{"formula": "KNaSbH", "sg": "P3m1, trigonal", "xc": "vdW-DF2", "Debye temperature Θ_D from the average sound velocity [K]": 150.9}
{"formula": "RbAsCl3F", "sg": "P1", "xc": "PBEsol", "Debye temperature Θ_D from the average sound velocity [K]": 100.2}
{"formula": "CsKSb2SSe3", "sg": "P1, triclinic", "xc": "LDA", "Debye temperature Θ_D from the average sound velocity [K]": 128.7}
{"formula": "Ag4ICl3", "sg": "Pm-3m, cubic", "xc": "PET-OMAD-S (machine-learned potential)", "Debye temperature Θ_D from the average sound velocity [K]": 149.0}